Calculated properties

1. Sc2MoPt9 (P4/mmm): r²SCAN E_hull 27 meV per atom, energy of cohesion 6.23 eV/atom, electronic density of states at the Fermi level N(E_F) 0.40 per eV per atom, band value of the electronic specific heat coefficient 11.3 mJ/(mol K²), mass density 17.2 g/cm³, ΔE_f with SOC -0.802 eV/atom